Q: What does PBEsol+SOC give for Cr2As (P4/nmm, No. 129) (remark: doubtful)?
A: The net spin moment is 0.21 μB per atom.

Task: estimate the HSEsol result for Ba2CoZnO2S2 (P3m1) (+3.6% biaxial strain in the (0001) plane, other dimensions held).
Answer: net spin moment 0.38 μB per atom

Q: What does r²SCAN+rVV10 give for SnY5Te4 (I4/m, No. 87)?
A: The net spin moment is 0.00 μB per atom.

Task: estimate the r2SCAN meta-GGA result for ScSiO (P4/nmm, No. 129).
Answer: net spin moment 0.00 μB per atom

Q: What does r²SCAN+rVV10 give for FeGeS2 (Pnma, No. 62)?
A: The net spin moment is 0.00 μB per atom.

Task: estimate the r2SCAN meta-GGA result for Tc2O5 (C2/c).
Answer: net spin moment 0.00 μB per atom

Task: estimate the r2SCAN meta-GGA result for Nb2Co3B2 (C2/m).
Answer: net spin moment 0.00 μB per atom

Q: What does DFT (PBEsol) give for Nb2MoCr2N5 (P1, No. 1)?
A: The net spin moment is 0.31 μB per atom.

Task: estimate the DFT-LDA result for CoSnO3 (cobalt metastannate) (R-3, No. 148) (-1% uniaxial deformation along [0001]).
Answer: net spin moment 0.60 μB per atom

Task: estimate the SCAN result for FeCa4 (Pm-3m, No. 221) (cell parameters taken from Ca4Pt).
Answer: net spin moment 0.48 μB per atom

Task: estimate the r²SCAN+rVV10 result for SnBaTl2Te4 (I-42m, No. 121).
Answer: net spin moment 0.00 μB per atom

Task: estimate the r²SCAN+rVV10 result for Ba3NiTa2O9 (P-3m1) (remark: in its own antiferromagnetic order).
Answer: net spin moment 0.00 μB per atom

Task: estimate the r²SCAN+U result for UKRbF6 (P-31c, No. 163).
Answer: net spin moment 0.22 μB per atom

Q: What does r2SCAN meta-GGA give for InS (indium monosulfide) (I4/mmm, No. 139)?
A: The net spin moment is 0.00 μB per atom.

Q: What does r2SCAN meta-GGA give for CaAl2S4 (calcium thioaluminate) (Fddd, No. 70)?
A: The net spin moment is 0.00 μB per atom.

Task: estimate the r²SCAN+SOC result for MnS2 (manganese disulfide) (P-3m1, No. 164).
Answer: net spin moment 1.00 μB per atom

Q: What does r2SCAN meta-GGA give for MnNb2Ta2 (I4/mmm, No. 139)?
A: The net spin moment is 0.00 μB per atom.

Q: What does r2SCAN meta-GGA give for La3TlO6 (Ia-3, No. 206)?
A: The net spin moment is 0.00 μB per atom.

Task: estimate the r2SCAN meta-GGA result for Mn4PaGdSi4 (P4/mmm, No. 123).
Answer: net spin moment 0.74 μB per atom

Task: estimate the HISS result for NiCo2Ta (I-4m2, No. 119) (+3% [100]/[001] shear strain).
Answer: net spin moment 0.68 μB per atom

Task: estimate the r2SCAN meta-GGA result for V2NpLi3S6 (C2/m, No. 12).
Answer: net spin moment 0.00 μB per atom

Q: What does r2SCAN meta-GGA give for FeGe2 (I4/mcm)?
A: The net spin moment is 0.00 μB per atom.

Task: estimate the r²SCAN+rVV10 result for TiLiNaOF4 (Pnma, No. 62).
Answer: net spin moment 0.00 μB per atom

Task: estimate the HSE06 hybrid DFT result for LaCuV2O7Cl (P4/mmm) (on the lattice of LaCuTa2O7Cl).
Answer: net spin moment 0.08 μB per atom